DFT results

Y3Rh4B4C3 (I4/mmm) by r2SCAN => mean Bader charge (Y) 1.91 e, mean Bader charge (Rh) -0.47 e, mean Bader charge (B) 0.77 e, mean Bader charge (C) -2.31 e
SrYMg2Au4 (R-3m) by r2SCAN => mean Bader charge (Sr) 1.41 e, mean Bader charge (Y) 1.78 e, mean Bader charge (Mg) 1.53 e, mean Bader charge (Au) -1.56 e
yttrium ruthenium zinc carbide YRu2Zn2C (P4/mmm) by r2SCAN => mean Bader charge (Y) 1.79 e, mean Bader charge (Ru) -0.13 e, mean Bader charge (Zn) -0.21 e, mean Bader charge (C) -1.10 e
intermetallic Y2ZrIr3 (P63/mmc) by r2SCAN => mean Bader charge (Y) 1.64 e, mean Bader charge (Zr) 1.42 e, mean Bader charge (Ir) -1.57 e
cesium barium neptunium iodide CsBa2NpI8 (P2/m) by r²SCAN+U => mean Bader charge (Cs) 0.84 e, mean Bader charge (Ba) 1.54 e, mean Bader charge (Np) 1.88 e, mean Bader charge (I) -0.73 e
intermetallic ScCo4In (P63mc) by r2SCAN => mean Bader charge (Sc) 1.52 e, mean Bader charge (Co) -0.40 e, mean Bader charge (In) 0.10 e
Ag5SiS4 (Pmmn) by r2SCAN => mean Bader charge (Ag) 0.34 e, mean Bader charge (Si) 2.64 e, mean Bader charge (S) -1.08 e
As2Se3 (Pnma) by r²SCAN+rVV10 => mean Bader charge (As) 0.60 e, mean Bader charge (Se) -0.40 e
MnZn2SbO6 (P1) by r²SCAN+U => mean Bader charge (Zn) 1.36 e, mean Bader charge (Mn) 1.88 e, mean Bader charge (Sb) 3.05 e, mean Bader charge (O) -1.28 e
C12H12CuN8 (P-1) by r²SCAN+rVV10 => mean Bader charge (Cu) 1.14 e, mean Bader charge (C) 0.17 e, mean Bader charge (N) -0.50 e, mean Bader charge (H) 0.07 e
K2HF (R-3m) by r2SCAN => mean Bader charge (K) 0.83 e, mean Bader charge (H) -0.77 e, mean Bader charge (F) -0.88 e
Ni5Rh2Cu (I4/mmm) by r2SCAN => mean Bader charge (Ni) 0.06 e, mean Bader charge (Rh) -0.17 e, mean Bader charge (Cu) 0.02 e
PaFeGe2O8 (I-4m2) by r²SCAN+U => mean Bader charge (Fe) 2.04 e, mean Bader charge (Pa) 3.12 e, mean Bader charge (Ge) 2.46 e, mean Bader charge (O) -1.26 e
intermetallic Mg3ZrRh4 (R-3m) by r2SCAN => mean Bader charge (Mg) 1.58 e, mean Bader charge (Zr) 1.65 e, mean Bader charge (Rh) -1.60 e
Sr2Ni4BiSb3 (P-4m2) by r2SCAN => mean Bader charge (Sr) 1.39 e, mean Bader charge (Ni) -0.34 e, mean Bader charge (Bi) -0.09 e, mean Bader charge (Sb) -0.45 e
Na2Zn(CO3)2 (R-3) by r2SCAN => mean Bader charge (Na) 0.89 e, mean Bader charge (Zn) 1.47 e, mean Bader charge (C) 2.36 e, mean Bader charge (O) -1.33 e
Bi2Sc4SbTe (P2/m) by r²SCAN+rVV10 => mean Bader charge (Sc) 1.56 e, mean Bader charge (Bi) -1.56 e, mean Bader charge (Sb) -1.69 e, mean Bader charge (Te) -1.41 e
Nb6VW5 (Immm) by r2SCAN => mean Bader charge (Nb) 0.60 e, mean Bader charge (V) 0.47 e, mean Bader charge (W) -0.81 e
PdAuZn6 (P4/mmm) by r2SCAN => mean Bader charge (Pd) -0.64 e, mean Bader charge (Au) -0.89 e, mean Bader charge (Zn) 0.25 e
yttrium copper boride Y2CuB2 (Cmmm) by r2SCAN => mean Bader charge (Y) 1.59 e, mean Bader charge (Cu) -1.21 e, mean Bader charge (B) -0.98 e
C7H13InO2 (P-1) by r²SCAN+rVV10 => mean Bader charge (In) 1.51 e, mean Bader charge (H) 0.03 e, mean Bader charge (C) 0.09 e, mean Bader charge (O) -1.26 e
GaAsO4 (C2221) by r2SCAN => mean Bader charge (Ga) 2.03 e, mean Bader charge (As) 2.90 e, mean Bader charge (O) -1.23 e
thallium strontium chromium chloride Tl2SrCrCl6 (P-1) by r²SCAN+U+rVV10 => mean Bader charge (Tl) 0.77 e, mean Bader charge (Sr) 1.61 e, mean Bader charge (Cr) 1.41 e, mean Bader charge (Cl) -0.76 e
Cs5Sb2I2 (Cmce) by r²SCAN+rVV10 => mean Bader charge (Cs) 0.74 e, mean Bader charge (Sb) -1.03 e, mean Bader charge (I) -0.82 e
intermetallic NbRhPdPt (I-4m2) by r2SCAN => mean Bader charge (Nb) 1.58 e, mean Bader charge (Rh) -0.39 e, mean Bader charge (Pd) -0.36 e, mean Bader charge (Pt) -0.82 e
nickel platinum germanide Ni6Pt2Ge (C2/m) by r2SCAN => mean Bader charge (Ni) 0.11 e, mean Bader charge (Pt) -0.43 e, mean Bader charge (Ge) 0.18 e
lead oxide PbO (Cmce) by r²SCAN+rVV10 => mean Bader charge (Pb) 1.24 e, mean Bader charge (O) -1.24 e
thallium yttrium uranium selenide Tl3YU2Se6 (C2/m) by r²SCAN+rVV10 => mean Bader charge (Tl) 0.56 e, mean Bader charge (Y) 1.92 e, mean Bader charge (U) 1.82 e, mean Bader charge (Se) -1.21 e
intermetallic FeNi2Pd5 (Pbam) by r2SCAN => mean Bader charge (Fe) 0.80 e, mean Bader charge (Ni) 0.25 e, mean Bader charge (Pd) -0.26 e
zirconium manganese aluminum boride Zr2Mn5AlB2 (P4/mbm) by r2SCAN => mean Bader charge (Zr) 1.44 e, mean Bader charge (Mn) -0.18 e, mean Bader charge (Al) 0.41 e, mean Bader charge (B) -1.20 e
Mn3Cr2O8 (C2/m) by r²SCAN+U => mean Bader charge (Mn) 1.87 e, mean Bader charge (Cr) 1.89 e, mean Bader charge (O) -1.18 e
cobalt iron palladium selenide Co2FePdSe6 (R3) by r2SCAN => mean Bader charge (Co) 0.59 e, mean Bader charge (Fe) 0.83 e, mean Bader charge (Pd) 0.27 e, mean Bader charge (Se) -0.38 e